Simulation summary

1. zircon GdO4V: vdW-DF3-opt2 (remark: in its own antiferromagnetic order) net moment 0.00 μB/atom
2. Ag6F12La (No. 148): HSE sizes of the largest moments within atomic spheres (Ag) 0.33 μB, sizes of the largest moments within atomic spheres (F) 0.13 μB